DFT results

tetragonal SnMgLi2Se4 [I-42m]
functional: r2SCAN+rVV10
magnetic moment: 0.00 μB per formula unit

Hf2ZnBi2 [I4/mmm]
functional: r2SCAN+rVV10
magnetic moment: 0.00 μB per formula unit

tetragonal GaPt2Pu2 [P4/mbm]
functional: HSE06
remark: not the ground state
net magnetic moment: 10.11 μB/formula unit

Zr2TiN4 [P21/m]
functional: r²SCAN
net magnetic moment per formula unit: 0.00 μB

rhombohedral ZrMnF6 [R-3]
functional: LDA
remark: other calculations of this phase find no net moment
net magnetic moment per formula unit: 5.00 μB

spinel Cr2CoO4
functional: optB88-vdW
total spin moment: 3.00 μB/formula unit

Cr2PAs [Pmn21]
functional: TPSS
remark: another spin order may be lower
magnetic moment: 1.69 μB/formula unit

RbInH3 [Pm-3m]
functional: r²SCAN
total spin moment: 0.00 μB/formula unit

trigonal VLi2OF5 [P3_1]
functional: r²SCAN
magnetic moment: 0.00 μB/formula unit

orthorhombic PtPdAg2S4 [Pbam]
functional: r²SCAN
total magnetic moment: 0.00 μB per formula unit

hexagonal Co5Pd [P-6m2]
functional: PBEsol
remark: another spin order may be lower
net moment: 8.67 μB per formula unit

rhombohedral NaSbSe2 [R-3m]
functional: r²SCAN
total magnetic moment: 0.00 μB per formula unit